First-principles data

When Cs2TcBr5F in I4mm is calculated with r²SCAN+rVV10 shifted to the HSE06 gap, the n_o(589 nm) is 2.07 and the refractive index along the c axis at 589 nm is 1.91. We ran LDA (VWN) on hexagonal close-packed nickel (+1.5% shear strain between [1-100] and [11-20]) and found that its magnetic moment is 0.6 μB/atom. Measurements on unstrained Ni (Fm-3m) find a saturation moment per atom of 0.604 μB (extrapolated to 0 K). We ran r2SCAN on lanthanum yttrium oxide in P2_1/m and found that its B/G is 2.22, its longitudinal wave speed c_L is 5.29 km/s, its sound velocity v_T (shear mode) is 2.81 km/s, its mean acoustic wave velocity is 3.14 km/s, its θ_Debye is 352 K and its κ_L,min is 0.86 W/(m·K). We ran r2SCAN on Mg2TaNbN4 in P2/m and found that its nearest-neighbour Ta–N distance is 2.15 Å, its nearest-neighbour Nb–N distance is 2.18 Å and its nearest-neighbour Mg–N distance is 2.19 Å. When V2Re7 in P-3m1 (-1.6% biaxial strain in the (0001) plane) is calculated with HSE06, the D(E) averaged from about 0.2 eV below to about 0.2 eV above E_F is 0.594 states/eV per atom, the E(ε) − E(0) is 14.08 meV atom⁻¹ and the mean in-plane stress (negative in compression) is -10.09 GPa. When ZrSb4O12 in I4/mmm is calculated with r2SCAN, the Zr 4d orbital occupancy per atom is 1.6, the centroid of the occupied Zr 4d PDOS (E_VBM = 0) is -3.65 eV, the Sb 5s orbital occupancy per atom is 0.6, the centroid of the occupied Sb 5s PDOS (E_VBM = 0) is -8.39 eV, the Sb 5p orbital occupancy per atom is 1.0 and the centroid of the occupied Sb 5p PDOS (E_VBM = 0) is -5.03 eV. We ran r2SCAN on Fe3Co in P4/mmm and found that its incompressibility is 198 GPa. We ran r²SCAN with spin–orbit coupling on negative charge carriers (e⁻) in Rb2P2S6 in Immm and found that its max. power factor/τ (T = 300 K) is 12 ×10¹⁰ W/(m K² s), its max. power factor/τ (T = 600 K) is 23 ×10¹⁰ W/(m K² s) and its max. power factor/τ (T = 900 K) is 27 ×10¹⁰ W/(m K² s).